[DFT-r2SCAN] LaCu₂Al₁₀ in Fmmm: unscreened plasma frequency = 5.99 eV, square root of the mean-square Fermi velocity = 7.76 ×10⁵ m/s, interconnect figure of merit ρλ = 11.6 ×10⁻¹⁶ Ω m², minimum plasma frequency = 4.63 eV, Drude plasma energy (maximum over directions) = 7.13 eV, electrical resistivity times electron mean free path (ρ·λ) for transport along the best axis = 8.64 ×10⁻¹⁶ Ω m²
[SevenNet-l3i5 (machine-learned potential)] SrRhNiBiSb in Pma2, 2/2 superlattice: VRH shear modulus G = 16.63 GPa, Hill-averaged Young's modulus = 46.18 GPa, Voigt-Reuss-Hill Poisson ratio ν_VRH = 0.389, longitudinal sound velocity v_l (polycrystalline) = 3.295 km s⁻¹, transverse wave speed c_T in a polycrystalline solid = 1.406 km s⁻¹, Debye temperature from elastic constants = 166.6 K
[DFT-r2SCAN] HfMnRh₂ in P4/mmm: color coordinate L* = 78, a* coordinate in CIELAB color space = 1, b* (CIELAB color) = 3, CIELAB chroma C* = 3
[DFT-r2SCAN] CaY₂Ga₆ in P6/mmm: unscreened free-carrier plasma energy ħω_p = 3.84 eV, position of the lowest plasmon resonance = 13.80 eV, plasmonic quality factor −ε_1/ε_2 at 633 nm = 0.16, solar-weighted absorptance of an optically thick sample = 50 %, daylight transmission at 10 nm thickness = 33 %, hyperbolic spectral bandwidth Δ(ħω) = 0.00 eV
[DFT-r2SCAN] Sr₂Rh₂CuGe₃ in Amm2: unscreened plasma frequency = 3.14 eV, square root of the mean-square Fermi velocity = 3.81 ×10⁵ m/s, interconnect figure of merit ρλ = 21.0 ×10⁻¹⁶ Ω m², minimum plasma frequency = 2.80 eV, Drude plasma energy (maximum over directions) = 3.60 eV, electrical resistivity times electron mean free path (ρ·λ) for transport along the best axis = 17.3 ×10⁻¹⁶ Ω m²
[DFT-r2SCAN] Y2Pt4NiGa3 in C222: density of states within about 0.4 eV of the Fermi energy = 0.513 states/eV per atom
[AM05] PtNi₈CuSn₂ in P3m1 (remark: doubtful: it includes the strain energy of another functional's geometry): ΔE_f = -0.08 eV atom⁻¹
[r2SCAN+rVV10] Cs10Ag5MnTa4Te20 in C2/c: ΔE_f = -0.76 eV atom⁻¹